Calculations on CaZn (space group Cmcm, orthorhombic) with DFT (r2SCAN) yield a states at the Fermi level of 0.75 per eV per atom.
With r²SCAN+rVV10, we obtain for KEuCu$_2$Te$_4$ (space group P4mm, tetragonal) a states at the Fermi level of 0.48 per eV per atom.
Calculations on LaCuAs$_2$ (space group I4/mmm, tetragonal) with DFT (r2SCAN) yield a states at the Fermi level of 0.22 per eV per atom.
With DFT (r2SCAN), we obtain for Sc$_3$Zr$_4$Al (space group Immm, orthorhombic) a states at the Fermi level of 0.80 per eV per atom.
Calculations on ScRu$_2$Si$_2$ (space group I4/mmm, tetragonal) with DFT (r2SCAN) yield a states at the Fermi level of 0.48 per eV per atom.
With DFT (r2SCAN), we obtain for Mn$_3$Fe$_2$ (space group P4$_1$32, cubic) a states at the Fermi level of 0.83 per eV per atom.
Calculations on HfTi$_2$Al$_5$ (space group I4/mmm, tetragonal) with DFT (r2SCAN) yield a states at the Fermi level of 0.53 per eV per atom.
With DFT (r2SCAN), we obtain for CoNiPt (space group I4mm, tetragonal) a states at the Fermi level of 0.74 per eV per atom.
With DFT (r2SCAN), we obtain for LaAu4Al4 (space group P42/nmc) a states at the Fermi level of 0.38 per eV per atom.
Calculations on Mg$_8$Cu$_2$Al$_4$Si$_7$ (space group Pm, monoclinic) with DFT (r2SCAN) yield a states at the Fermi level of 0.22 per eV per atom.
With DFT (r2SCAN), we obtain for Zr$_3$Bi (space group P2$_1$/m, monoclinic) a states at the Fermi level of 0.83 per eV per atom.
Calculations on ScTi$_2$Ni$_9$ (space group P4/mmm, tetragonal) with DFT (r2SCAN) yield a states at the Fermi level of 0.44 per eV per atom.
With r²SCAN+rVV10, we obtain for ZnIn2Bi (space group P4/mmm) a states at the Fermi level of 0.36 per eV per atom.
Calculations on Fe7Ge (space group I4/mmm) with DFT (r2SCAN) yield a states at the Fermi level of 0.50 per eV per atom.
Calculations on Ca2RhPd (space group P4/mmm) with DFT (r2SCAN) yield a states at the Fermi level of 0.33 per eV per atom.
With DFT (r2SCAN), we obtain for ScFeP (space group P2$_1$/m, monoclinic) a states at the Fermi level of 0.31 per eV per atom.
With DFT (r2SCAN), we obtain for Ca$_2$Cu$_5$Al$_5$ (space group Pmmm, orthorhombic) a states at the Fermi level of 0.36 per eV per atom.
Calculations on LaIrGeSi$_2$ (space group I4mm, tetragonal) with DFT (r2SCAN) yield a states at the Fermi level of 0.28 per eV per atom.
Calculations on BaAu$_2$AsSe$_4$ (space group I222, orthorhombic) with r²SCAN+rVV10 yield a states at the Fermi level of 0.43 per eV per atom.
Calculations on Mg8NiAg2 (space group C2/m) with DFT (r2SCAN) yield a states at the Fermi level of 0.35 per eV per atom.
With DFT (r2SCAN), we obtain for NbMnB$_4$ (space group P6/mmm, hexagonal) a states at the Fermi level of 0.28 per eV per atom.
Calculations on La$_3$MgPd$_{12}$ (space group P4/mmm, tetragonal) with DFT (r2SCAN) yield a states at the Fermi level of 0.47 per eV per atom.
Calculations on LaGd$_2$Mg$_3$Ir$_2$Pt (space group Amm2, orthorhombic) with DFT (r2SCAN) yield a states at the Fermi level of 0.54 per eV per atom.
Calculations on SrFe6Ge6 (space group P6/mmm) with DFT (r2SCAN) yield a states at the Fermi level of 0.26 per eV per atom.